First-principles data

Tb3CrSe6 [Pnnm] was studied in r2SCAN, where its total moment (4f moments not included) equals 3 μB per formula unit and its magnetization excluding 4f moments equals 0.15 T.

AgPm₇Cl₁₂ [R-3] was studied in r2SCAN+rVV10, where its total moment (4f moments not included) equals 2.71 μB per formula unit, its magnetization excluding 4f moments equals 0.057 T and its percentage spin polarisation at EF without 4f moments equals -49.

Within r2SCAN, Co₇Ho₂B₃ [P6/mmm] is found to have a total moment (4f moments not included) of 5.66 μB per formula unit and a magnetization excluding 4f moments of 0.48 T.